Compound & Space group & Case & Theory & ΔE vs. the undeformed cell [meV atom⁻¹] & Mean biaxial stress (tension positive) [GPa] \\
\hline
cubic Li$_{3}$Sb & - & +1% biaxial strain parallel to (001) & SevenNet-0 (machine-learned potential) & 0.306 & 0.281 \\
CuAgB2Se4 & I-4 & +0.5% biaxial strain in the (001) plane & BEEF-vdW & 0.247 & 0.432 \\
AlInPSb & Pmm2 & -1% biaxial strain parallel to (001) & GGA-PBEsol & 1.583 & -0.882 \\
trigonal Se & - & +4.5% biaxial strain parallel to (0001) & r2SCAN+D3(BJ) & 5.370 & 0.708 \\